First-principles data

Q: What does HSE06 give for monazite PrPO$_{4}$?
A: The ε$_{∞}$ is 3.17, the refractive index is 1.78, the refractive index anisotropy (Δn) is 0.065, the reflectance R (hν < E$_{g}$) is 0.079 and the electronic contribution to the polarizability is 7.52 Å³ per formula unit.